Computed values

## Cs2KSmCl6 in Fm-3m
r2SCAN+rVV10 results
normalized first moment of the occupied Cl 3p projected density of states about the VBM: -0.79 eV

## orthorhombic InBa2AsS5 in Cmc21, No. 36
r2SCAN+rVV10 results
normalized first moment of the occupied In 5s projected density of states about the VBM: -6.30 eV
n(In 5p) per atom summed over filled states: 1.6
n(S 3p) per atom summed over filled states: 4.9
normalized first moment of the occupied S 3p projected density of states about the VBM: -1.94 eV

## monoclinic InBiCs2Cl6 in P21/c, No. 14
r2SCAN+rVV10 results
normalized first moment of the occupied In 5s projected density of states about the VBM: -2.83 eV
n(In 5p) per atom summed over filled states: 0.9
n(Cl 3p) per atom summed over filled states: 5.6
normalized first moment of the occupied Cl 3p projected density of states about the VBM: -3.59 eV

## AgCuZrS3 in Pnma
r²SCAN results
normalized first moment of the occupied S 3p projected density of states about the VBM: -3.45 eV

## monoclinic SnIn2Ag2S6 in C2/m, No. 12
r²SCAN results
normalized first moment of the occupied Sn 5s projected density of states about the VBM: -8.01 eV
n(Sn 5p) per atom summed over filled states: 2.0
n(S 3p) per atom summed over filled states: 4.7
normalized first moment of the occupied S 3p projected density of states about the VBM: -2.80 eV

## monoclinic ZrCrAgS4 in P2/m, No. 10
r²SCAN results
normalized first moment of the occupied S 3p projected density of states about the VBM: -3.04 eV

## Ac6CrGe2S14 in P1
r2SCAN+rVV10 results
normalized first moment of the occupied Ge 4s projected density of states about the VBM: -11.28 eV
n(Ge 4p) per atom summed over filled states: 2.2
n(S 3p) per atom summed over filled states: 4.6
normalized first moment of the occupied S 3p projected density of states about the VBM: -3.37 eV

## rhombohedral SrTl3Rb3Br8 in R-3m, No. 166
r2SCAN+rVV10 results
normalized first moment of the occupied Br 4p projected density of states about the VBM: -1.30 eV

## trigonal Ac2SiBr2 in P-3m1, No. 164
r2SCAN+rVV10 results
normalized first moment of the occupied Br 4p projected density of states about the VBM: -4.02 eV

## orthorhombic CuGdBaTe3 in Cmcm, No. 63
r2SCAN+rVV10 results
normalized first moment of the occupied Cu 3d projected density of states about the VBM: -2.13 eV
n(Te 5s) per atom summed over filled states: 1.8
normalized first moment of the occupied Te 5s projected density of states about the VBM: -10.88 eV
n(Te 5p) per atom summed over filled states: 4.9
normalized first moment of the occupied Te 5p projected density of states about the VBM: -2.49 eV

## monoclinic CeSr2LiTe4 in P2/m, No. 10
r2SCAN+rVV10 results
normalized first moment of the occupied Te 5p projected density of states about the VBM: -1.99 eV